MgCd4S5 (R3m), neutral Cd vacancy, site 3a at 0 0 0.8, Cd-rich / r2SCAN+rVV10 / net magnetic moment change Δμ 0.0 μB
MgO5V2 (Cmcm), Va_Mg^{0} defect, magnesium-rich environment / r2SCAN+U / net magnetic moment change Δμ 2 μB
Ba3Mo2O9 (R-3c), neutral Mo vacancy, Mo-rich / r2SCAN / net magnetic moment change Δμ 0.0 μB
Ag2SSe2Sn (Cmc21), Vac_Sn^{0} defect, tin-rich environment / r2SCAN+rVV10 / net magnetic moment change Δμ 0.0 μB
O6PbTi2 (C2/m), Vac_Ti^{0} defect, titanium-rich environment / r2SCAN / net magnetic moment change Δμ 0.0 μB
YCrTeO6 (P-31c), neutral Y vacancy, Y-rich / r2SCAN+U / net magnetic moment change Δμ 1 μB
TeSe (P1), neutral Se vacancy, site 1a at 0.5 0.23 0.68, Se-rich / r2SCAN+rVV10 / net magnetic moment change Δμ 0.0 μB
Cu4P8Si (I41/a), Vac_Si^{0} defect, silicon-rich environment / r2SCAN (remark: ends as P on Si's site beside a vacancy of P) / net magnetic moment change Δμ 0.0 μB
spinel CoO4Rh2, Vac_O^{0} defect, oxygen-rich environment / r2SCAN+U / net magnetic moment change Δμ 0.0 μB